Computed values

## Al3InN4 (I4/mmm)
GGA-PBEsol results
computed smallest valence-to-conduction band gap at the same k-point: 3.214 eV

## CdCSe3 (R-3c, #167)
SevenNet-l3i5 (machine-learned potential) results
remark: doubtful: it relaxed to a cell whose proportions differ from the given one's by over 8%
modulus of rigidity (Hill average): 4.87 GPa
isotropic Young's modulus in the Voigt–Reuss–Hill (VRH) scheme: 13.91 GPa
elastic constant C11: 49.35 GPa
elastic constant C12: 36.65 GPa
elastic constant C13: 27.27 GPa
elastic constant C33: 32.08 GPa

## A15 Mo3Ga
GGA-PBE results
density of states N(E) averaged over approximately EF ± 0.2 eV: 0.440 states/eV per atom

## nickeline (nickel arsenide) (P63/mmc, #194), at 15 gigapascals
PET-MAD-S 1.6 (machine-learned potential) results
lowest q = 0 optical phonon frequency ν_opt (minus sign if imaginary): 153.4 1/cm

## Ti2SnSb3 (Fmm2)
r2SCAN, from the optical spectrum results
intraband plasma frequency: 3.32 eV

## Na3H(OH)2 (Cccm, #66)
GGA-PBE results
mean atomic volume: 13.8 Å³/atom

## Ti3MnOs3Ir (R-3m, #166)
r²SCAN results
bulk modulus B0: 253 GPa

## Ti2O3(TeO3) (P21, #4)
r2SCAN+D4 results
crystallographic density Dx: 4.87 g/cm3
ΔE vs. competing phases: 67 meV atom⁻¹

## MoI2Cl (Amm2, #38)
r2SCAN+rVV10 results
crystallographic density Dx: 4.91 g/cm3
ΔE vs. competing phases: 8 meV atom⁻¹
cohesion energy: 3.22 eV/atom

## Li5B4C6 (C2/m, #12)
r2SCAN+rVV10 results
magnetic moment per atom: 0.00 μB/atom

## RbIF4 (I4/mcm, #140)
r2SCAN+rVV10 results
computed band gap: 3.45 eV

## wolframite-type nickel molybdate, temperature: 1200
PET-OMat, by classical dynamics at 300 K results
linear thermal expansivity at 300 K by molecular dynamics using a universal machine-learned force field: 11.0 ×10⁻⁶ K⁻¹

## half-Heusler HfIrSb, temperature: 300, carriers: electrons, doping: 19
r²SCAN results
electron mobility μe at 300 K along the second-highest-mobility axis (AMSET): 341 cm2/V·s
relative contribution of polar optical phonons to electron scattering in the pure crystal at 300 K: 97 %
inverse electron lifetime due to polar phonons in the impurity-free crystal at 300 K: 18.8 per ps
μe (n = 10¹⁹ cm⁻³, 300 K, AMSET): 315 cm2/V·s
n-type electrical conductivity from AMSET at a carrier density of 10¹⁹ cm⁻³ and T = 300 K: 505 S/cm
peak dimensionless figure of merit for electron carriers at 300 K with an assumed phonon thermal conductivity κph: 0.23

## ThHg3 (P63/mmc)
GGA-PBEsol results
logarithmic average phonon frequency ω_log: 6.4 meV
London magnetic penetration depth of the defect-free crystal: 59 nm
clean-limit coherence length: 3029 nm
λep⟨(ħω)²⟩: 27 meV²

## VNbCB (R3m, #160)
PW91 results
density of states N(E) averaged over approximately EF ± 0.2 eV: 0.473 states/eV per atom
average vF: 3.711 10⁵ m/s

## GeSSe (P3m1, #156), atomically thin sheet, number of layers: 2
PET-MAD-S 1.6+D3(BJ) (machine-learned potential) results
energy of cleavage: 0.37 J/m^2